Simulation summary

Within r2SCAN meta-GGA, MgFeAl4 (Pmma) is found to have a cell volume V (Z = 2) of 192.0 Å³ and a volume per atom of 16.00 Å³.
Within r2SCAN meta-GGA, Cu9Au2Ge (P4/mmm) is found to have a unit cell volume (12 atoms) of 153.5 Å³.
Within DFT (PBEsol), Li2IrGa (F-43m) is found to have a cell volume V of 210.7 Å³ and a number of atoms in the cell of 16.
Within SevenNet-0 (machine-learned potential), orthorhombic MgZrRh (Pnma) is found to have a volume of the unit cell (12 atoms) of 223.7 Å³.
Within r2SCAN meta-GGA, Sc2AuZn3 (Fmmm) is found to have a unit cell volume (48 atoms) of 837.1 Å³ and a volume per atom of 17.44 Å³.
cubic AgTaO3 was studied in CHGNet 0.3.0 (machine-learned potential), where its unit cell volume (Z = 1) equals 64.02 Å³.
Mg2YPO6 (R3) was studied in rSCAN, where its unit cell volume (hexagonal axes, Z = 3) equals 304.9 Å³ and its volume per atom equals 10.16 Å³.
Within SevenNet-l3i5 (machine-learned potential), TiSiO4 (Pnc2) is found to have a volume of the unit cell (Z = 2) of 109.1 Å³.